Calculated properties

| Crystal | Symmetry | Functional | Result |
|---|---|---|---|
| Ag2 Ce1 O3 | C2/m | r²SCAN | volume of the conventional unit cell (24 atoms) 419.0 Å³ |
| Hf3 Si2 V1 | Cmmm | HSE06 | volume of the conventional unit cell (12 atoms) 206.8 Å³ |